Simulation summary

Compound & Space group & Method & Result \\
\hline
triclinic BeK$_4$O$_3$ & P-1, No. 2 & r²SCAN shifted to the HSE06 gap & n(0) 1.64; electronic dielectric constant 2.69; optical constant n at 589 nm 1.67; static electronic birefringence 0.020; optical anisotropy Δn (589 nm) 0.025; Abbe number 28 \\
monoclinic AgMoO$_4$Tl & P2$_1$/m, No. 11 & r²SCAN shifted to the HSE06 gap & n(0) 2.06; electronic dielectric constant 4.25; optical constant n at 589 nm 2.14; static electronic birefringence 0.102; optical anisotropy Δn (589 nm) 0.116; Abbe number 19 \\
cubic Br$_8$Li$_6$Mn & Fm-3m, No. 225 & r²SCAN+U shifted to the HSE06 gap & n(0) 1.82; electronic dielectric constant 3.31; optical constant n at 589 nm 1.85; Abbe number 38; direct absorption onset at α = 1 μm⁻¹ 5.72 eV; computed E$_{onset}$ − E$_g$ 0.72 eV \\
tetragonal CoCs$_2$NpO$_6$ & I4/mmm, No. 139 & r²SCAN+U shifted to the HSE06 gap & n(0) 2.25; electronic dielectric constant 5.05; optical constant n at 589 nm 2.49; static electronic birefringence 0.439; optical anisotropy Δn (589 nm) 0.702; direct absorption onset at α = 1 μm⁻¹ 2.66 eV \\
triclinic Ni$_2$O$_8$P$_2$Sr & P-1, No. 2 & r²SCAN+U shifted to the HSE06 gap & n(0) 1.73; electronic dielectric constant 2.99; optical constant n at 589 nm 1.75; static electronic birefringence 0.032; optical anisotropy Δn (589 nm) 0.034; Abbe number 57 \\
monoclinic Br$_5$HgKMn & C2/c, No. 15 & r²SCAN+U+rVV10 shifted to the HSE06 gap & n(0) 1.95; electronic dielectric constant 3.79; optical constant n at 589 nm 2.05; static electronic birefringence 0.106; optical anisotropy Δn (589 nm) 0.133; direct absorption onset at α = 1 μm⁻¹ 2.78 eV \\
monoclinic BrCl$_2$Sc$_2$ & C2/m, No. 12 & r²SCAN+rVV10 shifted to the HSE06 gap & n(0) 2.63; electronic dielectric constant 6.91; optical constant n at 589 nm 1.63; static electronic birefringence 0.090; optical anisotropy Δn (589 nm) 0.716; direct absorption onset at α = 1 μm⁻¹ 1.23 eV \\
cubic BiBr$_6$CuFr$_2$ & Fm-3m, No. 225 & r²SCAN+rVV10 shifted to the HSE06 gap & n(0) 2.29; electronic dielectric constant 5.26; optical constant n at 589 nm 2.56; direct absorption onset at α = 1 μm⁻¹ 2.81 eV; computed E$_{onset}$ − E$_g$ 1.18 eV; direct absorption onset at α = 10 μm⁻¹ 2.86 eV \\
monoclinic BiGaLi$_4$O$_6$ & C2, No. 5 & r²SCAN shifted to the HSE06 gap & n(0) 1.94; electronic dielectric constant 3.75; optical constant n at 589 nm 1.99; static electronic birefringence 0.067; optical anisotropy Δn (589 nm) 0.074; Abbe number 25 \\
Fe2(TeO3)3 & Pnma & r²SCAN+U shifted to the HSE06 gap & n(0) 2.12; electronic dielectric constant 4.48; optical constant n at 589 nm 2.20; static electronic birefringence 0.079; optical anisotropy Δn (589 nm) 0.081; Abbe number 16 \\
beta-silver carbonate & - & r²SCAN shifted to the HSE06 gap & n(0) 1.98; electronic dielectric constant 3.91; optical constant n at 589 nm 2.05; static electronic birefringence 0.157; optical anisotropy Δn (589 nm) 0.179; direct absorption onset at α = 1 μm⁻¹ 2.84 eV \\
K4Mn3F12 & I41/amd & r²SCAN+U shifted to the HSE06 gap & n(0) 1.52; electronic dielectric constant 2.31; optical constant n at 589 nm 1.56; static electronic birefringence 0.116; optical anisotropy Δn (589 nm) 0.190; Abbe number 12 \\
rhombohedral Na$_4$Sc$_3$Se$_8$V & R-3m, No. 166 & r²SCAN shifted to the HSE06 gap & n(0) 2.53; electronic dielectric constant 6.40; optical constant n at 589 nm 2.68; static electronic birefringence 0.268; optical anisotropy Δn (589 nm) 0.288; direct absorption onset at α = 1 μm⁻¹ 1.53 eV \\
Rb3Ac2BiSe6 & C2/m & r²SCAN shifted to the HSE06 gap with spin–orbit coupling & n(0) 2.41; electronic dielectric constant 5.83; optical constant n at 589 nm 2.70; static electronic birefringence 0.150; optical anisotropy Δn (589 nm) 0.239; Abbe number 4.1 \\
monoclinic Cd$_5$Cl$_{12}$Ge & C2/m, No. 12 & r²SCAN+rVV10 shifted to the HSE06 gap & n(0) 1.92; electronic dielectric constant 3.68; optical constant n at 589 nm 1.97; static electronic birefringence 0.055; optical anisotropy Δn (589 nm) 0.059; Abbe number 28 \\
triclinic Au$_2$Cl$_2$Se & P-1, No. 2 & r²SCAN+rVV10 shifted to the HSE06 gap & n(0) 3.68; electronic dielectric constant 13.5; static electronic birefringence 2.258; optical anisotropy Δn (589 nm) 0.790; direct absorption onset at α = 1 μm⁻¹ 1.26 eV \\
tetragonal CsGa$_3$ & I-4m2, No. 119 & r²SCAN shifted to the HSE06 gap & n(0) 5.10; electronic dielectric constant 26.0; optical constant n at 589 nm 4.43; static electronic birefringence 0.709; optical anisotropy Δn (589 nm) 1.609; direct absorption onset at α = 1 μm⁻¹ 0.73 eV \\
tetragonal AgF$_6$PbTl & P4$_2$nm, No. 102 & r²SCAN shifted to the HSE06 gap & n(0) 1.73; electronic dielectric constant 2.98; optical constant n at 589 nm 1.79; static electronic birefringence 0.024; optical anisotropy Δn (589 nm) 0.016; Abbe number 14 \\
Gd2NF3 & Ibam & r²SCAN shifted to the HSE06 gap & n(0) 1.88; electronic dielectric constant 3.53; optical constant n at 589 nm 1.92; static electronic birefringence 0.066; optical anisotropy Δn (589 nm) 0.075; Abbe number 31 \\
La2N2Se & C2/c & r²SCAN shifted to the HSE06 gap & n(0) 2.84; electronic dielectric constant 8.08; optical constant n at 589 nm 3.17; static electronic birefringence 0.151; optical anisotropy Δn (589 nm) 0.226; direct absorption onset at α = 1 μm⁻¹ 1.54 eV \\
Rb3Na(TeO3)2 & P-3m1 & r²SCAN shifted to the HSE06 gap & n(0) 1.73; electronic dielectric constant 2.99; optical constant n at 589 nm 1.77; static electronic birefringence 0.092; optical anisotropy Δn (589 nm) 0.106; Abbe number 27 \\
LiScS2 & R-3m & r²SCAN shifted to the HSE06 gap & n(0) 2.43; electronic dielectric constant 5.91; optical constant n at 589 nm 2.58; static electronic birefringence 0.144; optical anisotropy Δn (589 nm) 0.192; direct absorption onset at α = 1 μm⁻¹ 3.64 eV \\
rhombohedral ordered K$_{0.8}$Na$_{0.2}$I & R-3m, No. 166 & r²SCAN shifted to the HSE06 gap with spin–orbit coupling & n(0) 1.75; electronic dielectric constant 3.06; optical constant n at 589 nm 1.79; static electronic birefringence 0.002; optical anisotropy Δn (589 nm) 0.002; Abbe number 26 \\
triclinic C$_6$H$_5$AsN$_2$S$_2$ & P-1, No. 2 & r²SCAN+rVV10 shifted to the HSE06 gap & n(0) 2.06; electronic dielectric constant 4.22; optical constant n at 589 nm 2.26; static electronic birefringence 0.274; optical anisotropy Δn (589 nm) 0.523; direct absorption onset at α = 1 μm⁻¹ 2.28 eV \\
monoclinic C$_6$H$_{14}$N$_8$O$_4$ & P2$_1$/c, No. 14 & r²SCAN+rVV10 shifted to the HSE06 gap & n(0) 1.71; electronic dielectric constant 2.94; optical constant n at 589 nm 1.75; static electronic birefringence 0.342; optical anisotropy Δn (589 nm) 0.380; Abbe number 25 \\
tetragonal CuMgSi4O10 & P4/ncc & r²SCAN shifted to the HSE06 gap & n(0) 1.59; electronic dielectric constant 2.52; optical constant n at 589 nm 1.60; static electronic birefringence 0.036; optical anisotropy Δn (589 nm) 0.041; Abbe number 67 \\
monoclinic CrF$_6$Ti & C2/m, No. 12 & r²SCAN+U shifted to the HSE06 gap & n(0) 1.61; electronic dielectric constant 2.58; optical constant n at 589 nm 1.68; static electronic birefringence 0.066; optical anisotropy Δn (589 nm) 0.113; direct absorption onset at α = 1 μm⁻¹ 2.68 eV \\
monoclinic rubidium metasilicate & P2$_1$/c, No. 14 & r²SCAN shifted to the HSE06 gap & n(0) 1.57; electronic dielectric constant 2.45; optical constant n at 589 nm 1.58; static electronic birefringence 0.009; optical anisotropy Δn (589 nm) 0.009; Abbe number 62 \\
hexagonal Al$_2$Bi$_2$Cl$_8$Cu$_2$S$_3$ & P6$_3$/m, No. 176 & r²SCAN shifted to the HSE06 gap with spin–orbit coupling & n(0) 2.27; electronic dielectric constant 5.17; optical constant n at 589 nm 2.47; static electronic birefringence 0.261; optical anisotropy Δn (589 nm) 0.377; direct absorption onset at α = 1 μm⁻¹ 1.66 eV \\
orthorhombic AgCs$_2$S$_4$Ta & Fddd, No. 70 & r²SCAN+rVV10 shifted to the HSE06 gap & n(0) 2.08; electronic dielectric constant 4.33; optical constant n at 589 nm 2.18; static electronic birefringence 0.101; optical anisotropy Δn (589 nm) 0.118; Abbe number 15 \\
monoclinic lithium hexahydroxostannate & P2$_1$/c, No. 14 & r²SCAN shifted to the HSE06 gap & n(0) 1.59; electronic dielectric constant 2.54; optical constant n at 589 nm 1.61; static electronic birefringence 0.013; optical anisotropy Δn (589 nm) 0.014; Abbe number 62 \\
IrV3O9 & C2/c & r²SCAN+U shifted to the HSE06 gap & n(0) 2.56; electronic dielectric constant 6.56; optical constant n at 589 nm 3.15; static electronic birefringence 0.098; optical anisotropy Δn (589 nm) 0.198; direct absorption onset at α = 1 μm⁻¹ 1.76 eV \\